Simulation summary

- CuBS2 [I-42d]: AFQMC on cohesion (with the RPA's size correction) cohesive energy from auxiliary-field quantum Monte Carlo 4.42 eV/atom, relative correlation contribution to the cohesive energy 44 %